We ran r²SCAN on CaMg2Ti2O7 [Cmc21] and found that its Pugh's ratio B/G is 1.81, its P-wave velocity VP is 8.75 km s⁻¹, its S-wave velocity VS is 4.93 km s⁻¹, its average elastic wave velocity vm is 5.49 km s⁻¹, its Debye temperature is 743 K and its minimum lattice thermal conductivity κ_min is 2.1 W/(m·K).

We ran r²SCAN on Ba7La [Fm-3m, no. 225] (remark: metallic, and in good metals electrons carry most of the heat) and found that its Pugh's ratio B/G is 2.29, its P-wave velocity VP is 2.01 km s⁻¹, its S-wave velocity VS is 1.06 km s⁻¹, its average elastic wave velocity vm is 1.18 km s⁻¹, its Debye temperature is 89 K and its minimum lattice thermal conductivity κ_min is 0.15 W/(m·K).

When Mg3(AsO4)2 [I-4, no. 82] is calculated with r²SCAN, the Pugh's ratio B/G is 1.90, the P-wave velocity VP is 7.10 km s⁻¹, the S-wave velocity VS is 3.95 km s⁻¹, the average elastic wave velocity vm is 4.40 km s⁻¹, the Debye temperature is 586 K and the minimum lattice thermal conductivity κ_min is 1.7 W/(m·K).

We ran r²SCAN on La3Pd3Au2 [P-62m, no. 189] (remark: metallic, and in good metals electrons carry most of the heat) and found that its Pugh's ratio B/G is 3.06, its P-wave velocity VP is 3.56 km s⁻¹, its S-wave velocity VS is 1.70 km s⁻¹, its average elastic wave velocity vm is 1.91 km s⁻¹, its Debye temperature is 199 K and its minimum lattice thermal conductivity κ_min is 0.47 W/(m·K).

When Ba2VO(PO4)2 [C2/c, no. 15] is calculated with r²SCAN+U, the Pugh's ratio B/G is 1.84, the P-wave velocity VP is 4.91 km s⁻¹, the S-wave velocity VS is 2.75 km s⁻¹, the average elastic wave velocity vm is 3.07 km s⁻¹, the Debye temperature is 368 K and the minimum lattice thermal conductivity κ_min is 0.94 W/(m·K).

When NaMn6(P3O10)(P2O7)2 [P2_1/m, no. 11] is calculated with r²SCAN+U, the Pugh's ratio B/G is 2.38, the P-wave velocity VP is 6.47 km s⁻¹, the S-wave velocity VS is 3.35 km s⁻¹, the average elastic wave velocity vm is 3.75 km s⁻¹, the Debye temperature is 490 K and the minimum lattice thermal conductivity κ_min is 1.4 W/(m·K).

We ran r²SCAN+rVV10 on NaSrSb [P-62m] and found that its Pugh's ratio B/G is 1.32, its P-wave velocity VP is 4.01 km s⁻¹, its S-wave velocity VS is 2.46 km s⁻¹, its average elastic wave velocity vm is 2.71 km s⁻¹, its Debye temperature is 256 K and its minimum lattice thermal conductivity κ_min is 0.50 W/(m·K).

When ZrFe4Cu [F-43m, no. 216] is calculated with r²SCAN (remark: metallic, and in good metals electrons carry most of the heat), the Pugh's ratio B/G is 1.94, the P-wave velocity VP is 5.65 km s⁻¹, the S-wave velocity VS is 3.12 km s⁻¹, the average elastic wave velocity vm is 3.48 km s⁻¹, the Debye temperature is 434 K and the minimum lattice thermal conductivity κ_min is 1.2 W/(m·K).

We ran r²SCAN on LaYNi10 [Pmmm, no. 47] (remark: metallic, and in good metals electrons carry most of the heat) and found that its Pugh's ratio B/G is 2.24, its P-wave velocity VP is 5.47 km s⁻¹, its S-wave velocity VS is 2.89 km s⁻¹, its average elastic wave velocity vm is 3.23 km s⁻¹, its Debye temperature is 403 K and its minimum lattice thermal conductivity κ_min is 1.1 W/(m·K).

We ran r²SCAN on ordered AuIn0.5Ga0.5O3 [C2/c, no. 15] and found that its Pugh's ratio B/G is 2.65, its P-wave velocity VP is 5.06 km s⁻¹, its S-wave velocity VS is 2.53 km s⁻¹, its average elastic wave velocity vm is 2.84 km s⁻¹, its Debye temperature is 370 K and its minimum lattice thermal conductivity κ_min is 1.1 W/(m·K).

When Eu(BF4)2 [C2/m] is calculated with r²SCAN, the Pugh's ratio B/G is 3.17, the P-wave velocity VP is 4.13 km s⁻¹, the S-wave velocity VS is 1.95 km s⁻¹, the average elastic wave velocity vm is 2.19 km s⁻¹, the Debye temperature is 289 K and the minimum lattice thermal conductivity κ_min is 0.88 W/(m·K).

We ran r²SCAN+rVV10 on C2H5ClN6PbS [P2_1/c, no. 14] and found that its Pugh's ratio B/G is 2.82, its P-wave velocity VP is 3.36 km s⁻¹, its S-wave velocity VS is 1.65 km s⁻¹, its average elastic wave velocity vm is 1.85 km s⁻¹, its Debye temperature is 241 K and its minimum lattice thermal conductivity κ_min is 0.71 W/(m·K).